Ni14RhGe in Amm2 by r2SCAN + spin-orbit coupling => magnetic anisotropy constant 0.29 MJ/m³, magnetic anisotropy energy 0.021 meV per magnetic atom, magnetic anisotropy field 1.1 T, magnetic hardness parameter 0.90, bound on the energy product 88 kJ/m³, spin magnetisation 0.67 T
Cr3 In1 S8 Zn2 in R-3m by r2SCAN + spin-orbit coupling => magnetic anisotropy constant -0.10 MJ/m³, magnetic anisotropy energy -0.057 meV per magnetic atom
Fe7 Ni2 in P-3m1 by r2SCAN + spin-orbit coupling => magnetic anisotropy constant 0.071 MJ/m³, magnetic anisotropy energy 0.0051 meV per magnetic atom, magnetic anisotropy field 0.075 T, magnetic hardness parameter 0.13, bound on the energy product 137 kJ/m³, spin magnetisation 2.38 T
Ge1 Mn1 Mo1 in I4/mmm by r2SCAN + spin-orbit coupling => magnetic anisotropy constant -2.27 MJ/m³, magnetic anisotropy energy -0.62 meV per magnetic atom
Ca1 Co2 Si1 in R-3m by r2SCAN + spin-orbit coupling => magnetic anisotropy constant -0.58 MJ/m³, magnetic anisotropy energy -0.13 meV per magnetic atom, spin magnetisation 0.50 T
Al6 Co5 Pt1 in Cmmm by r2SCAN + spin-orbit coupling => magnetic anisotropy constant 0.26 MJ/m³, magnetic anisotropy energy 0.046 meV per magnetic atom
Fe1 Si1 Ti1 in Pnma by r2SCAN + spin-orbit coupling => magnetic anisotropy constant 0.48 MJ/m³, magnetic anisotropy energy 0.12 meV per magnetic atom, magnetic anisotropy field 2.1 T, magnetic hardness parameter 1.34, bound on the energy product 66 kJ/m³, spin magnetisation 0.58 T
Au2 Fe1 Pt1 in P4mm by r2SCAN + spin-orbit coupling => magnetic anisotropy constant -2.68 MJ/m³, spin magnetisation 0.66 T
Au1 Mn1 Zn3 in Cmcm by r2SCAN + spin-orbit coupling => magnetic anisotropy constant 1.02 MJ/m³, magnetic anisotropy energy 0.47 meV per magnetic atom
Mg1 O7 P2 V1 in P-1 by r2SCAN + spin-orbit coupling => magnetic anisotropy constant 0.019 MJ/m³, magnetic anisotropy energy 0.014 meV per magnetic atom, spin magnetisation 0.29 T
Ac1 Cr1 H6 Li1 in P-6m2 by r2SCAN + spin-orbit coupling => magnetic anisotropy constant 1.62 MJ/m³, magnetic anisotropy energy 0.92 meV per magnetic atom, magnetic anisotropy field 12 T, magnetic hardness parameter 4.05, bound on the energy product 25 kJ/m³, spin magnetisation 0.35 T
Bi1 Li3 Mn1 O6 in C2 by r2SCAN + spin-orbit coupling => magnetic anisotropy constant 0.18 MJ/m³, magnetic anisotropy energy 0.13 meV per magnetic atom